Simulation summary

When tetragonal tin silicide SnSi₄ [I4₁/amd] is calculated with r²SCAN, the volume of the unit cell is 454.9 Å³, the number of formula units Z is 4 and the volume per atom is 22.74 Å³.

We ran SevenNet-0+D3(BJ) (machine-learned potential) on LaFI2 [P63/mmc] and found that its volume of the unit cell is 245.7 Å³ and its number of atoms in the cell is 8.

We ran DFT-LDA on Co7Au2 [P-31m] and found that its volume of the unit cell is 105.1 Å³ and its number of atoms in the cell is 9.

When cubic LaBaAlTiO₆ [F-43m] is calculated with GGA-PBE, the volume of the unit cell is 481.8 Å³ and the number of formula units Z is 4.

When tetragonal In₂AlP₂As [I-4m2] is calculated with DFT-LDA, the volume of the unit cell is 285.1 Å³ and the number of atoms in the cell is 12.

When Mn5IrSn2 [P4/mmm] is calculated with r²SCAN, the volume of the unit cell (8 atoms) is 130.8 Å³ and the volume per atom is 16.35 Å³.

When orthorhombic iron hafnium oxide FeHf₂O₅ [Cmcm] is calculated with GGA-PBE, the volume of the unit cell (32 atoms) is 439.4 Å³ and the volume per atom is 13.73 Å³.

We ran PBE0 on tetragonal ZrO₂ and found that its volume of the unit cell (6 atoms) is 67.02 Å³ and its volume per atom is 11.17 Å³.

When SnGeTe2 [R-3m] is calculated with PET-OMAD-S (machine-learned potential), the volume of the unit cell (hexagonal axes, 12 atoms) is 338.6 Å³ and the volume per atom is 28.21 Å³.

When orthorhombic La₄WSe₂S [Fmmm] is calculated with SevenNet-l3i5 (machine-learned potential), the volume of the unit cell is 1797 Å³ and the number of atoms in the cell is 64.

We ran r2SCAN+rVV10 on trigonal thallium calcium tin sulfide Tl₂Ca₂SnS₄ [P-3m1] and found that its volume of the unit cell (9 atoms) is 232.7 Å³.

We ran r²SCAN on cubic perovskite SrTaO₃ [Pm-3m] and found that its volume of the unit cell is 65.50 Å³ and its number of formula units Z is 1.

We ran r²SCAN on orthorhombic Li₂Mg₂GeO₅ [Cmc2₁] and found that its volume of the unit cell (Z = 4) is 442.8 Å³.

When monoclinic CaMgAsN₃ [P2₁] is calculated with GGA-PBEsol, the volume of the unit cell (Z = 2) is 160.4 Å³.

When orthorhombic calcium aluminum selenide CaAl₂Se₄ [Cccm] is calculated with r²SCAN, the volume of the unit cell (Z = 4) is 711.7 Å³ and the volume per atom is 25.42 Å³.

We ran DFT-LDA on tetragonal Fe₂SSe [P4mm] (remark: doubtful) and found that its volume of the unit cell is 65.11 Å³ and its number of atoms in the cell is 4.

When KBaTaNb4O9 [P4mm] is calculated with r²SCAN, the volume of the unit cell is 209.6 Å³ and the number of atoms in the cell is 16.

When tetragonal intermetallic Mg₅NiIn [P4/mmm] is calculated with HSE, the volume of the unit cell is 143.6 Å³, the number of atoms in the cell is 7 and the volume per atom is 20.51 Å³.

When orthorhombic zirconium titanium oxide ZrTiO₄ [Pmc2₁] is calculated with r²SCAN, the volume of the unit cell is 222.5 Å³, the number of atoms in the cell is 12 and the volume per atom is 18.54 Å³.

We ran PET-OMat-S (machine-learned potential) on A15 V₃Ni and found that its volume of the unit cell (8 atoms) is 101.4 Å³ and its volume per atom is 12.68 Å³.

When monoclinic cesium silver hydride Cs₂AgH₃ [P2₁/c] is calculated with r²SCAN, the volume of the unit cell (Z = 8) is 1291 Å³.

When monoclinic Zn₅SSe₂Te₂ [Cm] is calculated with Stillinger-Weber (force field), the volume of the unit cell is 490.4 Å³ and the number of formula units Z is 2.

We ran r2SCAN+D3 on tetragonal BiOCl [P4/nmm] and found that its volume of the unit cell is 111.7 Å³, its number of formula units Z is 2 and its volume per atom is 18.61 Å³.

We ran r²SCAN on trigonal intermetallic CaMgZnBi₂ [P3m1] and found that its volume of the unit cell (5 atoms) is 143.2 Å³ and its volume per atom is 28.63 Å³.

When B19 MoRh [Pmma] is calculated with GGA-PBEsol, the volume of the unit cell is 56.99 Å³ and the number of atoms in the cell is 4.

We ran r²SCAN on NaLiBa2Sb2 [Pmn21] and found that its volume of the unit cell is 396.6 Å³ and its number of atoms in the cell is 12.

We ran MACE-MPA-0 (machine-learned potential) on PbGe3Se2Te2 [C2/m] and found that its volume of the unit cell is 429.7 Å³, its number of atoms in the cell is 16 and its volume per atom is 26.86 Å³.

We ran r2SCAN+rVV10 on orthorhombic LaCuSiTe₄ [I222] and found that its volume of the unit cell (14 atoms) is 414.1 Å³.

When chalcopyrite LiGaSe₂ is calculated with HSEsol, the volume of the unit cell (Z = 4) is 364.2 Å³.

We ran r²SCAN on monoclinic CsTi₂W₈Si₂₀N₄₀ [Pm] and found that its volume of the unit cell is 946.4 Å³, its number of atoms in the cell is 71 and its volume per atom is 13.33 Å³.

We ran DFT-LDA on rhombohedral Al₃Ga₂N₃Sb₂ [R3m] and found that its volume of the unit cell (hexagonal axes, 30 atoms) is 486.4 Å³.

We ran PET-MAD-S 1.6 (machine-learned potential) on hexagonal Hf₄C₂SbAs [P-6m2] and found that its volume of the unit cell (8 atoms) is 131.5 Å³.